Simulation summary

1. In2GaAlSb4 (P3m1): PET-OMat-S (machine-learned potential) cell volume V 266.5 Å³, number of formula units Z 1
2. ThRu2Ge2 (I4/mmm): PET-OMat-S (machine-learned potential) volume of the unit cell (10 atoms) 185.0 Å³
3. RbIF (I4/mmm): DFT-r2SCAN volume of the conventional unit cell 366.0 Å³, number of atoms in the cell 12
4. Ti2AlN (P63/mmc): DFT (LDA) volume of the unit cell (8 atoms) 101.0 Å³
5. Ca₂HfTiSb₂ (P4̄m2, #115): DFT-r2SCAN volume of the conventional unit cell 152.5 Å³, number of formula units Z 1
6. Ca2Mn3AgGe4 (C222): SevenNet-l3i5 (machine-learned potential) unit cell volume 374.0 Å³, number of atoms in the cell 20
7. PtAlCrO₆ (P4₂nm, #102): DFT-r2SCAN cell volume 173.9 Å³, number of formula units Z 2
8. CoCuHg2 (P4/mmm): DFT-PBE conventional cell volume (4 atoms) 65.02 Å³
9. Pb₂MnNSb (P4/mmm, #123): SCAN (remark: not the ground state) unit cell volume (Z = 1) 114.0 Å³
10. ScAlO3 (I4/mcm): SevenNet-0+D3(BJ) (machine-learned potential) unit cell volume 190.7 Å³, number of formula units Z 4, volume per atom 9.533 Å³
11. Ba₂IrB (Cmcm, #63): optB86b-vdW cell volume V 578.1 Å³, number of atoms in the cell 16, volume per atom 36.13 Å³
12. YCrO₃ (R3̄c, #167): DFT-PBEsol (remark: not the ground state) unit-cell volume (hexagonal axes, 30 atoms) 321.3 Å³
13. Lu₂CBr₂ (R3̄m, #166): r²SCAN+rVV10 unit cell volume (hexagonal axes) 328.9 Å³, number of atoms in the cell 15
14. CaSiN2 (Cmce): DFT-r2SCAN unit-cell volume (Z = 8) 401.6 Å³
15. wurtzite GeSi: DFT-r2SCAN unit cell volume 85.20 Å³, number of formula units Z 2, volume per atom 21.30 Å³
16. YSn3 (Pm-3m): PET-MAD-S 1.6 (machine-learned potential) unit cell volume 103.8 Å³, number of atoms in the cell 4